Formula, Space group, Method, Magnetic moment [μB per formula unit]
Bi3O3S, R-3, r2SCAN, 0.00